formula, space group, theory, "constant-volume heat capacity (Cv, 50 K) [J/(mol K)]", "constant-volume heat capacity (Cv, 100 K) [J/(mol K)]", "constant-volume heat capacity (Cv, 200 K) [J/(mol K)]", "constant-volume heat capacity (Cv, 298 K) [J/(mol K)]", "constant-volume heat capacity (Cv, 600 K) [J/(mol K)]", "constant-volume heat capacity (Cv, 1000 K) [J/(mol K)]", measured
Na6MnO4, P63mc, r2SCAN+U, 44, 125, 211, 241, 265, 271, -
SbP5, Cm, r2SCAN+rVV10, 33.6, 67.2, 111.6, 129.6, 144.0, 147.6, -
TeO₂, Ima2, r2SCAN meta-GGA, 16.2, 31.5, 49.8, 59.4, 69.9, 72.9, TeO2 (P41212): heat capacity 63.9 J/(mol K) (298 K)
K₃SbSe₃, P2₁3, r2SCAN+rVV10, 86.8, 138.6, 163.8, 169.4, 173.6, 174.3, -
beta-SrUO₄, -, r2SCAN meta-GGA, 28.8, 64.2, 104.4, 123.0, 141.6, 146.4, "SrUO4 (α (rhombohedral), R-3m): heat capacity 130.62 J/(mol K) (298.15 K, low-temperature calorimetry)"
Ag6PtF12, R-3, r2SCAN meta-GGA, 160, 283, 390, 428, 462, 469, -
RhSb₃S₈, R3̄m, r2SCAN+rVV10, 68, 162, 248, 275, 293, 296, -
zircon-type ZrSiO₄, -, r2SCAN meta-GGA, 6.6, 31.8, 74.4, 99.0, 131.4, 142.2, "heat capacity 98.4 J/(mol K) (zircon, 298 K)"